Simulation summary

| Compound | Symmetry | Theory | Distance to the next valence band [eV] |
|---|---|---|---|
| potassium lead thorium telluride (K<sub>2</sub>PbThTe<sub>4</sub>) | P2/m, monoclinic | r²SCAN+rVV10 | 0.19 |
| NaSn<sub>4</sub>P<sub>3</sub>O<sub>12</sub> | R3c, rhombohedral | r²SCAN | 0.00 |
| Dy3Si3O10F | P21/c | r²SCAN | 0.00 |
| BaLaGaO4 | P212121 | r²SCAN | 0.00 |
| CsDyMgTe3 | Cmcm | r²SCAN+rVV10 | 0.03 |
| rubidium lutetium mercury sulfide (RbLuHgS<sub>3</sub>) | Cmcm, orthorhombic | r²SCAN+rVV10 | 0.03 |
| terbium zirconium sulfide (Tb<sub>2</sub>ZrS<sub>5</sub>) | Pnma, orthorhombic | r²SCAN | 0.14 |
| C<sub>14</sub>H<sub>17</sub>BrCl<sub>2</sub>N<sub>2</sub>S | P-1, triclinic | r²SCAN+rVV10 | 0.00 |